DFT results

1. Y2TeS2 (P-3m1, #164), temperature: 300: Boltzmann equation in PET-MAD, on a structure that the potential relaxed and DFT didn't average lattice thermal conductivity at 300 K from the Boltzmann transport equation with a machine-learned potential 2.94 W/(m K), lattice thermal conductivity (LTC) along the highest-LTC direction, MLFF-based BTE, 300 K 3.07 W/(m K), min. principal κL (300 K, BTE, MLIP) 2.87 W/(m K), highest-to-lowest directional ratio of lattice thermal conductivity κl at 300 K obtained by solving the BTE with a machine learning potential (MLP) 1.07, average isotopically pure lattice thermal conductivity at 300 K (BTE, machine-learning potential) 2.97 W/(m K), mode-averaged relative phonon linewidth ⟨Γ/ω⟩ (MLFF + BTE, 300 K) 2.25 %
2. Cr2SiO4 (Fddd, #70), temperature: 300: Boltzmann equation in PET-OMat, on a structure that the potential relaxed and DFT didn't average lattice thermal conductivity at 300 K from the Boltzmann transport equation with a machine-learned potential 5.56 W/(m K), lattice thermal conductivity (LTC) along the highest-LTC direction, MLFF-based BTE, 300 K 8.59 W/(m K), min. principal κL (300 K, BTE, MLIP) 2.90 W/(m K), highest-to-lowest directional ratio of lattice thermal conductivity κl at 300 K obtained by solving the BTE with a machine learning potential (MLP) 2.96, average isotopically pure lattice thermal conductivity at 300 K (BTE, machine-learning potential) 5.58 W/(m K), mode-averaged relative phonon linewidth ⟨Γ/ω⟩ (MLFF + BTE, 300 K) 3.14 %
3. BiMnO3 (C2/c, #15), temperature: 300: Boltzmann equation in PET-OMat, on a structure that the potential relaxed and DFT didn't average lattice thermal conductivity at 300 K from the Boltzmann transport equation with a machine-learned potential 1.66 W/(m K), lattice thermal conductivity (LTC) along the highest-LTC direction, MLFF-based BTE, 300 K 2.14 W/(m K), min. principal κL (300 K, BTE, MLIP) 1.36 W/(m K), highest-to-lowest directional ratio of lattice thermal conductivity κl at 300 K obtained by solving the BTE with a machine learning potential (MLP) 1.57, average isotopically pure lattice thermal conductivity at 300 K (BTE, machine-learning potential) 1.66 W/(m K), mode-averaged relative phonon linewidth ⟨Γ/ω⟩ (MLFF + BTE, 300 K) 5.87 %
4. OsIrZnGa3 (C2, #5), temperature: 300: Boltzmann equation in PET-MAD, on a structure that the potential relaxed and DFT didn't average lattice thermal conductivity at 300 K from the Boltzmann transport equation with a machine-learned potential 4.33 W/(m K), lattice thermal conductivity (LTC) along the highest-LTC direction, MLFF-based BTE, 300 K 4.78 W/(m K), min. principal κL (300 K, BTE, MLIP) 3.48 W/(m K), highest-to-lowest directional ratio of lattice thermal conductivity κl at 300 K obtained by solving the BTE with a machine learning potential (MLP) 1.37, average isotopically pure lattice thermal conductivity at 300 K (BTE, machine-learning potential) 4.36 W/(m K), mode-averaged relative phonon linewidth ⟨Γ/ω⟩ (MLFF + BTE, 300 K) 1.60 %
5. CuCdBeGaTe4 (I-4, #82), temperature: 300: Boltzmann equation in PET-MAD, on a structure that the potential relaxed and DFT didn't average lattice thermal conductivity at 300 K from the Boltzmann transport equation with a machine-learned potential 7.33 W/(m K), lattice thermal conductivity (LTC) along the highest-LTC direction, MLFF-based BTE, 300 K 7.62 W/(m K), min. principal κL (300 K, BTE, MLIP) 6.76 W/(m K), highest-to-lowest directional ratio of lattice thermal conductivity κl at 300 K obtained by solving the BTE with a machine learning potential (MLP) 1.13, average isotopically pure lattice thermal conductivity at 300 K (BTE, machine-learning potential) 7.49 W/(m K), mode-averaged relative phonon linewidth ⟨Γ/ω⟩ (MLFF + BTE, 300 K) 1.11 %
6. LiNbTeSe (P63mc), temperature: 300: Boltzmann equation in PET-MAD, on a structure that the potential relaxed and DFT didn't average lattice thermal conductivity at 300 K from the Boltzmann transport equation with a machine-learned potential 6.85 W/(m K), lattice thermal conductivity (LTC) along the highest-LTC direction, MLFF-based BTE, 300 K 9.14 W/(m K), min. principal κL (300 K, BTE, MLIP) 2.25 W/(m K), highest-to-lowest directional ratio of lattice thermal conductivity κl at 300 K obtained by solving the BTE with a machine learning potential (MLP) 4.06, average isotopically pure lattice thermal conductivity at 300 K (BTE, machine-learning potential) 7.21 W/(m K), mode-averaged relative phonon linewidth ⟨Γ/ω⟩ (MLFF + BTE, 300 K) 1.83 %
7. Al2Ge3O9 (P2/m, #10), temperature: 300: Boltzmann equation in PET-MAD, on a structure that the potential relaxed and DFT didn't average lattice thermal conductivity at 300 K from the Boltzmann transport equation with a machine-learned potential 16.12 W/(m K), lattice thermal conductivity (LTC) along the highest-LTC direction, MLFF-based BTE, 300 K 29.43 W/(m K), min. principal κL (300 K, BTE, MLIP) 7.06 W/(m K), highest-to-lowest directional ratio of lattice thermal conductivity κl at 300 K obtained by solving the BTE with a machine learning potential (MLP) 4.17, average isotopically pure lattice thermal conductivity at 300 K (BTE, machine-learning potential) 16.48 W/(m K), mode-averaged relative phonon linewidth ⟨Γ/ω⟩ (MLFF + BTE, 300 K) 1.25 %